Computed values

With DFT-r2SCAN, we obtain for LaCd<sub>2</sub>SbO<sub>6</sub> (space group P4<sub>2</sub>/n) a volume of the unit cell (Z = 4) of 536.0 Å³.
With vdW-DF-C09, we obtain for TaRh2Ga (space group I4/mmm) a volume of the unit cell (8 atoms) of 117.2 Å³ and a volume per atom of 14.65 Å³.
With DFT-r2SCAN, we obtain for PtNi<sub>3</sub>Si<sub>4</sub> (space group R3) a volume of the unit cell (hexagonal axes, Z = 3) of 288.8 Å³ and a volume per atom of 12.03 Å³.
Calculations on NbCoB<sub>3</sub> (space group Cmcm) with DFT-PBEsol yield a volume of the unit cell (20 atoms) of 171.0 Å³.
Calculations on Zn<sub>2</sub>SSe (space group Ima2) with PET-MAD-S 1.6 (machine-learned potential) yield a volume of the unit cell (32 atoms) of 676.1 Å³.
Calculations on ZrTiO<sub>4</sub> (space group C2) with DFT-PBE yield a volume of the unit cell (24 atoms) of 644.5 Å³.
Calculations on TiZrN<sub>2</sub> (space group P4/mmm) with revTPSS yield a volume of the unit cell of 43.69 Å³ and a number of atoms in the cell of 4.
With DFT-PBEsol, we obtain for Ga<sub>4</sub>AlBP<sub>6</sub> (space group P3m1) a volume of the unit cell of 224.8 Å³ and a number of atoms in the cell of 12.
Calculations on B33 ZrNi (space group Cmcm) with HSEsol yield a volume of the unit cell of 128.2 Å³ and a number of atoms in the cell of 8.
With DFT-PBEsol, we obtain for InGaSb<sub>2</sub> (space group I-42d) a volume of the unit cell of 502.8 Å³ and a number of formula units Z of 4.
Calculations on LaPtSi (space group I4<sub>1</sub>md) with DFT-PBE yield a volume of the unit cell of 270.6 Å³ and a number of atoms in the cell of 12.
Calculations on TaGeSi (space group Fdd2) with DFT-PBEsol yield a volume of the unit cell (24 atoms) of 363.5 Å³.
Calculations on RbZnTiOF<sub>5</sub> (space group Imma) with DFT-HSE06 yield a volume of the unit cell (36 atoms) of 551.5 Å³.
With r²SCAN+rVV10, we obtain for Ti<sub>2</sub>ReTl (space group P4/nmm) a volume of the unit cell (8 atoms) of 145.4 Å³ and a volume per atom of 18.17 Å³.
With DFT-r2SCAN, we obtain for SrAg<sub>2</sub>Au<sub>4</sub> (space group I4/mmm) a volume of the unit cell of 284.3 Å³, a number of atoms in the cell of 14 and a volume per atom of 20.31 Å³.
With Stillinger-Weber (force field), we obtain for Cd<sub>2</sub>Zn<sub>2</sub>S<sub>3</sub>Se (space group P3m1) a volume of the unit cell of 184.6 Å³ and a number of formula units Z of 1.
With DFT-r2SCAN, we obtain for MgRuO<sub>4</sub> (space group P2/c) a volume of the unit cell of 128.2 Å³ and a number of formula units Z of 2.
Calculations on PbEu<sub>2</sub>SnTe<sub>4</sub> (space group P4/mmm) with r²SCAN+rVV10 yield a volume of the unit cell (8 atoms) of 272.4 Å³.
With PET-MAD-S 1.6 (machine-learned potential), we obtain for AuCuSnSb (space group P3m1) a volume of the unit cell of 84.28 Å³, a number of atoms in the cell of 4 and a volume per atom of 21.07 Å³.
Calculations on SrCdAsI (space group R-3m) with HSE06+D3 yield a volume of the unit cell (hexagonal axes, Z = 6) of 784.6 Å³.
Calculations on RbScNiN<sub>2</sub> (space group P-4m2) with DFT-PBEsol yield a volume of the unit cell of 90.20 Å³ and a number of formula units Z of 1.
Calculations on Ti<sub>2</sub>PdNiZn<sub>2</sub>In<sub>2</sub> (space group P-4m2) with DFT-HSE06 yield a volume of the unit cell of 126.2 Å³, a number of formula units Z of 1 and a volume per atom of 15.78 Å³.
Calculations on SnGeTe (space group P4/nmm) with AM05 yield a volume of the unit cell (6 atoms) of 156.7 Å³ and a volume per atom of 26.12 Å³.
Calculations on NdO5Ru2 (space group P2/c) with DFT-r2SCAN yield a volume of the unit cell (Z = 2) of 228.0 Å³ and a volume per atom of 14.25 Å³.